[AMSET without the carriers' screening of phonons (r²SCAN's bands fitted to HSE06's, with spin-orbit coupling)] bismuth magnesium telluride Bi2MgTe4 (R-3m): mobility of holes at 600 K by AMSET = 28 cm²/(V s), peak power factor with holes at 600 K by AMSET = 6.4 μW/(cm K²), Seebeck coefficient with 10¹⁹ holes per cm³ at 600 K by AMSET = 251 μV/K, peak figure of merit with holes at 600 K for an assumed lattice = 0.31, mobility of holes at 600 K by AMSET along the second-best axis = 40 cm²/(V s), rate at which polar phonons scatter holes in the pure crystal at 600 K = 133.1 per ps